DFT results

Crystal  Symmetry  Functional  Result
V2Nb4C3  P-3m1  vdW-DF3-opt1  unit cell volume (9 atoms) 115.9 Å³
Heusler AlTaRu2  Fm-3m  PBE  unit cell volume 236.4 Å³; number of formula units Z 4; volume per atom 14.77 Å³